formula  space group  system  method  remark  result
BeZnGe2As4  I-4  Zn on Be's site, in the growth that favours it most  r2SCAN with HSE06 band edges  -  formation energy with Fermi level in mid gap 0.04 eV
Cs2RbTlF6  Fm-3m  -  r²SCAN  -  computed band gap 4.51 eV
amorphous Y-doped HfO2 (21 cation % Y)  -  -  r2SCAN+rVV10  a learned potential made the glass  density 8.587 g/cm³; Young's modulus 148.742 GPa; mean coordination of the cations 6.440; mean bond length 2.156 Å; formation energy -3.775 eV/atom
tetragonal NaPdPS4  I4/mcm  -  r²SCAN  -  bulk modulus 23 GPa
rhombohedral Cd6BeS3Te4  R3m  under 2 GPa pressure  GGA-PBEsol  -  volume 27.2 Å³/atom
orthorhombic manganese orthosilicate  Pnma  -  r2SCAN0  -  computed least direct gap 5.05 eV
Hf8Ir2AgAu  I4/mmm  -  GGA-PBEsol  -  bulk modulus 152 GPa
rhombohedral LaIr3  R-3m  -  DFT-LDA  -  formation energy -0.49 eV/atom
rhombohedral Na2Ta4O11  R-3c  Gd_Na  r2SCAN with HSE06 band edges  further charges may be stable  unpaired electrons outside 4f shells (charge +2) 0.00; unpaired electrons outside 4f shells (charge +1) 1
rhombohedral ordered Mg0.25Hg0.75Cl2  R-3m  -  r2SCAN+rVV10  -  formation energy -1.16 eV/atom
orthorhombic CsSi3As3  Pbam  -  r2SCAN+rVV10  -  hole mass (along c) 2.2 m_e; hole mass (along b) 3.1 m_e; hole mass (along a) 3.7 m_e
tetragonal SrAu4Sb4  I4/m  -  PET-MAD-S 1.6 (machine-learned potential)  -  lowest optical phonon at the zone centre (negative if imaginary) -27.44 cm⁻¹
Ca2PtO4  Cmmm  electrons  HSE06 + SOC  -  Seebeck coefficient at 900 K (doping 1e+18 per cm³) -796 μV/K; Seebeck coefficient at 900 K (doping 1e+19 per cm³) -598 μV/K; Seebeck coefficient at 900 K (doping 1e+20 per cm³) -400 μV/K; Seebeck coefficient at 900 K (doping 1e+21 per cm³) -206 μV/K
orthorhombic SrCu5Al7  Imm2  -  r²SCAN  -  plasma frequency 5.05 eV; rms Fermi velocity 7.94 ×10⁵ m/s; resistivity times mean free path 15.9 ×10⁻¹⁶ Ω m²; lowest plasma frequency 4.67 eV; highest plasma frequency 5.66 eV; resistivity times mean free path along best axis 13.0 ×10⁻¹⁶ Ω m²
RuZn3 in contact with AlGaN2(000-1)  -  -  r²SCAN  -  interface energy 2.48 J/m²
Rb2PdTeSe  Imm2  -  GGA-PBEsol  -  lowest optical phonon at the zone centre (negative if imaginary) 48.63 cm⁻¹; mean electronic relative permittivity 7.044; long-wavelength refractive index (mean over directions) 2.654
SbAsS3  Pnma  -  HSE06 + SOC  -  undoped Seebeck coefficient (b, 900 K) -769 μV/K
monoclinic Sc3RhC4  C2/m  -  r²SCAN  -  states at the Fermi level 0.19 per eV per atom
orthorhombic AgHI2  Pccm  -  r2SCAN shifted to the HSE06 gap + SOC  -  refractive index at long wavelengths 2.15; electronic permittivity 4.61; refractive index at 589 nm 2.24; birefringence at long wavelengths 0.220; birefringence at 589 nm 0.257; Abbe number 16
tetragonal Pd5InSe  P4/mmm  -  r2SCAN+SOC  -  density of states within about 0.4 eV of the Fermi level 0.407 states/eV per atom
rhombohedral Mo6Ni7  R-3m  -  r²SCAN  -  formation energy 0.00 eV/atom
orthorhombic ordered HgSe0.25S0.75  Pmn21  -  r2SCAN+rVV10  -  bulk modulus 56 GPa
MgLaCuP2  P3m1  -  r²SCAN  -  lattice constant a 4.148 Å; lattice constant c 6.923 Å; density 4.649 g/cm³; mean distance to the nearest neighbour 2.580 Å; shortest distance from Cu to its first shell of neighbours 2.495 Å; longest distance from Cu to its first shell of neighbours 2.630 Å
hexagonal Hf3PtAu2Zn3  P-62m  -  r²SCAN  -  electrons per atom (filled shells, Hf 5d) 3.3; band centre from the Fermi level (filled shells, Hf 5d) -2.62 eV; electrons per atom (filled shells, Pt 5d) 9.1; band centre from the Fermi level (filled shells, Pt 5d) -3.82 eV; electrons per atom (filled shells, Au 5d) 9.4; band centre from the Fermi level (filled shells, Au 5d) -5.83 eV